With r2SCAN+rVV10, we obtain for SrPS4 (P-1) (at 300 K) a 50% thermal conductivity accumulation frequency at 100 nm grain size of 35 1/cm and a 90% thermal conductivity accumulation frequency at 100 nm grain size of 147 1/cm.